| formula | symmetry | theory | remark | result |
|---|---|---|---|---|
| hexagonal Cl2 Hg1 N1 O3 Tl1 | P63/mmc | SG4 | doubtful: it relaxed to a cell whose proportions differ from the given one's by over 8% | volume of the conventional unit cell (Z = 2) 335.7 Å³; volume per atom 20.98 Å³ |
| GaCH3Cl2 | C2/m | r²SCAN+D4 | - | cell volume V 464.5 Å³; number of atoms in the cell 28; volume per atom 16.59 Å³ |